Calculated properties

[r2SCAN+rVV10] CaKGeCl5 [C2/c, No. 15]: band centre from the valence band top (filled shells, Cl 3p) = -2.28 eV
[r2SCAN+rVV10] Cs2GeSe2S [C2/m, No. 12]: band centre from the valence band top (filled shells, Se 4p) = -0.97 eV, electrons per atom (filled shells, S 3p) = 4.7, band centre from the valence band top (filled shells, S 3p) = -2.37 eV
[r2SCAN+rVV10] AcAgSeS [R-3m]: band centre from the valence band top (filled shells, Se 4p) = -2.15 eV, electrons per atom (filled shells, S 3p) = 4.6, band centre from the valence band top (filled shells, S 3p) = -1.76 eV
[r2SCAN+rVV10] CmH2Br [R-3m, No. 166]: band centre from the valence band top (filled shells, Br 4p) = -3.17 eV
[r2SCAN+U] PuKBr6 [R-3, No. 148]: band centre from the valence band top (filled shells, Br 4p) = -1.15 eV
[r2SCAN] NpCuSr2S5 [Cmc21, No. 36]: band centre from the valence band top (filled shells, S 3p) = -2.48 eV
[r2SCAN+rVV10] ZnCeRbTe3 [Cmcm, No. 63]: band centre from the valence band top (filled shells, Zn 3d) = -7.46 eV, electrons per atom (filled shells, Te 5s) = 1.8, band centre from the valence band top (filled shells, Te 5s) = -10.91 eV, electrons per atom (filled shells, Te 5p) = 4.8, band centre from the valence band top (filled shells, Te 5p) = -2.31 eV
[r2SCAN+rVV10] TlK2SbI6 [R3, No. 146]: band centre from the valence band top (filled shells, Sb 5s) = -8.63 eV, electrons per atom (filled shells, Sb 5p) = 2.4, electrons per atom (filled shells, I 5p) = 5.4, band centre from the valence band top (filled shells, I 5p) = -1.98 eV
[r2SCAN+rVV10] PaY2Tl2S6 [C2/m, No. 12]: band centre from the valence band top (filled shells, Pa 5f) = -1.32 eV, electrons per atom (filled shells, S 3p) = 4.6, band centre from the valence band top (filled shells, S 3p) = -3.61 eV
[r2SCAN+U+rVV10] ScCo2KCl8 [C2/m, No. 12]: band centre from the valence band top (filled shells, Cl 3p) = -2.06 eV
[r2SCAN+rVV10] Hg7Ag2P8I6 [C2/m, No. 12]: band centre from the valence band top (filled shells, I 5p) = -2.16 eV
[r2SCAN+rVV10] In2ZnTeS3 [P2/m, No. 10]: band centre from the valence band top (filled shells, Te 5s) = -10.39 eV, electrons per atom (filled shells, Te 5p) = 4.4, band centre from the valence band top (filled shells, Te 5p) = -1.88 eV, electrons per atom (filled shells, S 3p) = 4.8, band centre from the valence band top (filled shells, S 3p) = -2.88 eV